{"formula": "Pd5Ag2Se", "sg": "I4mm", "case": "on the lattice of Pd5Ag2Te", "xc": "DFT-r2SCAN", "DOS within ~0.2 eV of E_F [states/eV per atom]": 0.468, "modulus of rigidity (Hill average) [GPa]": 21.00, "modulus of elasticity (Hill average) [GPa]": 59.18, "elastic stiffness constant C11 [GPa]": 114.7, "elastic stiffness constant C12 [GPa]": 106.0, "elastic stiffness constant C13 [GPa]": 95.20}
{"formula": "monoclinic Cs₂InGaSe₄", "sg": "No. 5", "xc": "r²SCAN+D4", "mean electronic dielectric constant ε_∞": 4.136, "orientationally averaged refractive index in the long-wavelength limit": 2.034}